DFT results

[r²SCAN] Pd3InSb2 (Cmcm): energy above hull (E_hull) = 0.0 meV atom⁻¹, atomisation energy per atom = 3.79 eV/atom, density of states at the Fermi level = 0.39 per eV per atom, Sommerfeld parameter γ from the bare DOS at EF = 5.52 mJ/(mol K²), crystal density = 9.23 g/cc, SOC-corrected formation energy = -0.485 eV/atom